DFT results

According to r²SCAN with HSE06 band edges, Li on Ca's site in Li2CaGeO4 [I-42m] (remark: further charges may be stable) has a no. of unpaired e⁻ (charge 0) of 1 and a no. of unpaired e⁻ (charge -1) of 0.00.
According to r²SCAN with HSE06 band edges, a S$_{\mathrm{P}}$ center in cubic GaP has a no. of unpaired e⁻ (charge +1) of 0.00 and a no. of unpaired e⁻ (charge 0) of 1.
According to r²SCAN with HSE06 band edges, a P$_{\mathrm{Ga}}$ center in ordered GaSb$_{0.5}$P$_{0.5}$ [I-42d, tetragonal] has a no. of unpaired e⁻ (charge +2) of 0.00, a no. of unpaired e⁻ (charge +1) of 1, a no. of unpaired e⁻ (charge 0) of 0.00, a no. of unpaired e⁻ (charge -1) of 1 and a no. of unpaired e⁻ (charge -2) of 0.00.
At the r²SCAN with HSE06 band edges level, a Zr$_{\mathrm{La}}$ center in La$_4$Si$_2$O$_7$S$_3$ [I4$_1$/amd, tetragonal] (16h site at (0, 0.01, 0.34)) (remark: further charges may be stable) shows a no. of unpaired e⁻ (charge +1) of 0.00, a no. of unpaired e⁻ (charge 0) of 1 and a no. of unpaired e⁻ (charge -1) of 2.
According to r²SCAN with HSE06 band edges, a Mg$_{\mathrm{Sn}}$ center in kesterite Cu$_2$MgSnSe$_4$ (remark: further charges may be stable) has a no. of unpaired e⁻ (charge -1) of 1 and a no. of unpaired e⁻ (charge -2) of 0.00.
According to r²SCAN+rVV10 with HSE06 band edges, a Ga$_{\mathrm{W}}$ center in 2H-WS$_2$ (remark: further charges may be stable) has a no. of unpaired e⁻ (charge 0) of 1.
At the r²SCAN with HSE06 band edges level, a Fe$_{\mathrm{Ge}}$ center in Be$_2$GeSiAs$_4$ [I-4, tetragonal] shows a no. of unpaired e⁻ (charge 0) of 4 and a no. of unpaired e⁻ (charge -1) of 5.
At the r²SCAN with HSE06 band edges level, a Cu$_{\mathrm{Zn}}$ center in 8H-ZnS (Wyckoff site 2b, x = 1/3, y = 2/3, z = 0.12) shows a no. of unpaired e⁻ (charge +1) of 0.00, a no. of unpaired e⁻ (charge 0) of 1 and a no. of unpaired e⁻ (charge -1) of 0.00.
According to r²SCAN with HSE06 band edges, an Al$_{\mathrm{i}}$ center in SrAl$_2$S$_4$ [Fddd, orthorhombic] has a no. of unpaired e⁻ (charge +3) of 0.00, a no. of unpaired e⁻ (charge +2) of 1, a no. of unpaired e⁻ (charge +1) of 0.00 and a no. of unpaired e⁻ (charge -1) of 0.00.
According to r²SCAN+rVV10 with HSE06 band edges, a W$_{\mathrm{i}}$ center in WO$_2$Cl$_2$ [Pmc2$_1$, orthorhombic] has a no. of unpaired e⁻ (charge +5) of 1, a no. of unpaired e⁻ (charge +4) of 2 and a no. of unpaired e⁻ (charge +3) of 1.
According to r²SCAN with HSE06 band edges, a N$_{\mathrm{Se}}$ center in Cu$_2$CdGeSe$_2$S$_2$ [Fmm2, orthorhombic] has a no. of unpaired e⁻ (charge 0) of 1 and a no. of unpaired e⁻ (charge -1) of 0.00.
According to r²SCAN with HSE06 band edges, a V$_{\mathrm{S}}$ center in Mg$_6$SeS$_5$ [C2/m, monoclinic] (on the 4g position, fractional coordinates 0, 0.33, 0) (remark: further charges may be stable) has a no. of unpaired e⁻ (charge +2) of 0.00, a no. of unpaired e⁻ (charge +1) of 1 and a no. of unpaired e⁻ (charge 0) of 0.00.
According to r²SCAN with HSE06 band edges, a H$_{\mathrm{i}}$ center in alumotantite (AlTaO$_4$) (remark: further charges may be stable) has a no. of unpaired e⁻ (charge +1) of 0.00 and a no. of unpaired e⁻ (charge 0) of 1.
According to r²SCAN with HSE06 band edges, Se on P's site in MgP2 [P43212] (site 8b at 0.02 0.02 0.63) has a no. of unpaired e⁻ (charge +1) of 0.00, a no. of unpaired e⁻ (charge 0) of 1 and a no. of unpaired e⁻ (charge -1) of 0.00.
At the r²SCAN with HSE06 band edges level, a V$_{\mathrm{Mo}}$ center in Mg$_3$MoN$_4$ [Pmn2$_1$, orthorhombic] (remark: further charges may be stable) shows a no. of unpaired e⁻ (charge +3) of 1, a no. of unpaired e⁻ (charge +2) of 0.00, a no. of unpaired e⁻ (charge +1) of 1, a no. of unpaired e⁻ (charge 0) of 0.00, a no. of unpaired e⁻ (charge -1) of 1 and a no. of unpaired e⁻ (charge -2) of 0.00.
At the r²SCAN with HSE06 band edges level, Li on Mg's site in Ag2MgSiS4 [I-4] shows a no. of unpaired e⁻ (charge 0) of 1 and a no. of unpaired e⁻ (charge -1) of 0.00.
According to r²SCAN with HSE06 band edges, a Cl$_{\mathrm{O}}$ center in AlWO$_4$ [C2/m, monoclinic] (4i position, fractional coordinates 0.1, 0, 0.8) (remark: further charges may be stable) has a no. of unpaired e⁻ (charge +1) of 0.00 and a no. of unpaired e⁻ (charge 0) of 1.
According to r²SCAN with HSE06 band edges, Pt vacancy in Na2PtH6 [Fm-3m] has a no. of unpaired e⁻ (charge +2) of 0.00, a no. of unpaired e⁻ (charge +1) of 1 and a no. of unpaired e⁻ (charge 0) of 0.00.
According to r²SCAN+rVV10 with HSE06 band edges, an Al$_{\mathrm{Ge}}$ center in GeSe$_2$ [Fdd2, orthorhombic] (8a (0, 0, 0)) (remark: further charges may be stable) has a no. of unpaired e⁻ (charge 0) of 1 and a no. of unpaired e⁻ (charge -1) of 0.00.
At the r²SCAN with HSE06 band edges level, an Os$_{\mathrm{i}}$ center in LiMg$_4$Os$_2$H$_{13}$ [P6$_3$/mmc, hexagonal] (remark: further charges may be stable) shows a no. of unpaired e⁻ (charge +3) of 1, a no. of unpaired e⁻ (charge +2) of 0.00, a no. of unpaired e⁻ (charge 0) of 0.00 and a no. of unpaired e⁻ (charge -2) of 0.00.
At the r²SCAN with HSE06 band edges level, F on O's site in RbIO4 [I41/a] shows a no. of unpaired e⁻ (charge +1) of 0.00, a no. of unpaired e⁻ (charge 0) of 1 and a no. of unpaired e⁻ (charge -1) of 0.00.
According to r²SCAN with HSE06 band edges, a V$_{\mathrm{Te}}$ center in Ag$_2$TeO$_3$ [P2$_1$/c, monoclinic] (remark: further charges may be stable) has a no. of unpaired e⁻ (charge +1) of 1, a no. of unpaired e⁻ (charge 0) of 2, a no. of unpaired e⁻ (charge -1) of 1, a no. of unpaired e⁻ (charge -3) of 1 and a no. of unpaired e⁻ (charge -4) of 0.00.
According to r²SCAN with HSE06 band edges, a Ni$_{\mathrm{Lu}}$ center in LuBi(BO$_3$)$_2$ [R-3, rhombohedral] has a no. of unpaired e⁻ (charge +1) of 0.00, a no. of unpaired e⁻ (charge 0) of 1 and a no. of unpaired e⁻ (charge -1) of 2.
At the r²SCAN with HSE06 band edges level, a Mn$_{\mathrm{Mg}}$ center in double perovskite Sr$_2$MgWO$_6$ [I4/m, tetragonal] (remark: further charges may be stable) shows a no. of unpaired e⁻ (charge +3) of 2, a no. of unpaired e⁻ (charge +2) of 3, a no. of unpaired e⁻ (charge +1) of 4 and a no. of unpaired e⁻ (charge 0) of 5.